| compound | symmetry | case | functional | remark | result | measured |
|---|---|---|---|---|---|---|
| columbite copper(II) niobate | - | at 600 K | r²SCAN | - | median mean free path Λ of thermal energy carriers 8.4 nm; median group speed of heat-conducting phonon modes 2.9 km s⁻¹; τ_median of heat-conducting phonons 2.6 ps | - |
| Mg5Au2 | P63/mmc | - | r²SCAN | - | D_calc 6.18 g/cm^3; energy above the convex hull of competing phases 13 meV atom⁻¹; crystal binding energy relative to isolated atoms 2.65 eV per atom; Fermi-level density of states 0.35 per eV per atom | - |
| β-trimagnesium diarsenide | - | - | HSE06 | - | calculated lowest direct bandgap 1.75 eV | Mg3As2 (cubic, Ia-3): band gap = 2.6 eV |
| In2Se3-oct/GeS vdW heterojunction | - | - | r²SCAN+rVV10 | unreliable, as it has next to no gap | interface binding energy 16.06 meV Å⁻²; interlayer separation 3.241 angstrom; interface dipole potential step 0.246 eV | - |
| KLaCs2I6 | R3 | - | PBEsol+D3(BJ) | - | calculated lowest direct bandgap 3.342 eV | - |
| Sb2Se | Cmm2 | - | r²SCAN+rVV10 | - | N(EF) 0.35 per eV per atom | - |
| Mg2Ni5ZnB2 | P4/mbm | - | r²SCAN | - | ε1 at 633 nm -5.8; optical dielectric constant (imaginary part, 633 nm) 17 | - |
| KPm2AgS4 | Cmcm | - | r²SCAN+rVV10 | 4f levels left out | calculated lowest direct bandgap 1.63 eV | - |